DFT results

Compound & Space group & Theory & Remark & Result \\
\hline
Li5Au6Al & P2/m & r2SCAN & - & conventional cell volume (12 atoms) 179.5 Å³ \\
trigonal LaPbSbO6 & #149 & MACE-MPA-0+D3(BJ) (machine-learned potential) & - & conventional cell volume 135.1 Å³; number of formula units Z 1; volume per atom 15.02 Å³ \\
cubic Ni3CuH & #221 & r2SCAN & - & conventional cell volume 44.85 Å³; number of atoms in the cell 5 \\
orthorhombic ordered W0.75Mo0.25O3 & #47 & MACE-MPA-0 (machine-learned potential) & - & conventional cell volume (16 atoms) 229.8 Å³; volume per atom 14.36 Å³ \\
InGaSTe & Fmmm & PBEsol & doubtful: the k-mesh, or the interpolation on it, may be too coarse & conventional cell volume 808.9 Å³; number of formula units Z 8 \\
tetragonal RaBaSb & #139 & r2SCAN+rVV10 & - & conventional cell volume (12 atoms) 536.0 Å³ \\
Cu3AgSb4 & Cm & PET-OMat-S (machine-learned potential) & - & conventional cell volume (16 atoms) 323.2 Å³; volume per atom 20.20 Å³ \\
cubic Ta3Ga & #223 & PBEsol & - & conventional cell volume 135.1 Å³; number of formula units Z 2; volume per atom 16.88 Å³ \\
monoclinic NaAsSeS & #9 & r2SCAN+rVV10 & - & conventional cell volume (Z = 4) 387.8 Å³ \\
Ti3Ir & Fm-3m & HSE12s & doubtful: the cells may be in different spin or electronic states, so their differences needn't come from the stated change & conventional cell volume 243.2 Å³; number of formula units Z 4; volume per atom 15.20 Å³ \\
orthorhombic RbAlTiO4 & #33 & r2SCAN & - & conventional cell volume (Z = 4) 477.1 Å³; volume per atom 17.04 Å³ \\
orthorhombic TiWAl2 & #47 & PBEsol & - & conventional cell volume 61.15 Å³; number of atoms in the cell 4 \\
cubic PO2 & #204 & rev-vdW-DF2 & - & conventional cell volume 531.6 Å³; number of atoms in the cell 36 \\
monoclinic CaYIrZn & #5 & SevenNet-l3i5 (machine-learned potential) & - & conventional cell volume (8 atoms) 187.3 Å³; volume per atom 23.41 Å³ \\
Zr2Re4Os3 & Immm & r2SCAN & - & conventional cell volume (Z = 2) 287.1 Å³ \\
orthorhombic KY2CuS4 & #63 & r2SCAN+rVV10 & - & conventional cell volume (32 atoms) 716.8 Å³ \\
monoclinic WSiC2 & #8 & r2SCAN & - & conventional cell volume 279.0 Å³; number of atoms in the cell 24 \\
tetragonal Mn2CuCoSe4 & #111 & MACE-MPA-0 (machine-learned potential) & - & conventional cell volume 183.0 Å³; number of formula units Z 1 \\
cubic CsTlBr3 & #225 & r2SCAN & - & conventional cell volume (40 atoms) 1598 Å³ \\
monoclinic CuTaO3 & #12 & PBEsol & - & conventional cell volume (40 atoms) 552.0 Å³ \\
cubic silver niobate (AgNbO3) & #221 & r2SCAN & - & conventional cell volume (Z = 1) 62.15 Å³; volume per atom 12.43 Å³ \\
triclinic C30H22Cl6N6Pd & #2 & r2SCAN+rVV10 & - & conventional cell volume (Z = 1) 731.9 Å³; volume per atom 11.26 Å³ \\
orthorhombic lutetium chromite (LuCrO3) & #62 & PBE & - & conventional cell volume 216.4 Å³; number of formula units Z 4; volume per atom 10.82 Å³ \\
MgF2 & Imma & PBEsol & - & conventional cell volume 217.5 Å³; number of formula units Z 4 \\
trigonal barium disilicide & #164 & HSE06 & - & conventional cell volume 76.20 Å³; number of formula units Z 1 \\
CaMn4O8 & R-3m & PBEsol & - & conventional cell volume (hexagonal axes) 454.2 Å³; number of formula units Z 3 \\
rhombohedral NaPtO3 & #148 & r2SCAN & - & conventional cell volume (hexagonal axes, 30 atoms) 376.8 Å³ \\
rhombohedral Cs2Li6HfTe6 & #148 & r2SCAN+rVV10 & - & conventional cell volume (hexagonal axes) 1523 Å³; number of formula units Z 3 \\
monoclinic SbNb2VO10 & #6 & PET-OMAD-S (machine-learned potential) & - & conventional cell volume (14 atoms) 184.0 Å³ \\
trigonal Sm2Mg3Cd & #164 & r2SCAN & - & conventional cell volume 155.3 Å³; number of formula units Z 1 \\
orthorhombic NdMo2Fe10 & #71 & r2SCAN & - & conventional cell volume 361.9 Å³; number of atoms in the cell 26 \\
monoclinic cobalt diarsenide & - & r2SCAN & - & conventional cell volume 183.7 Å³; number of formula units Z 4 \\